[DFT-HSE06] RbCuC2 in P4/mmm: electron effective mass m* = 0.53 m₀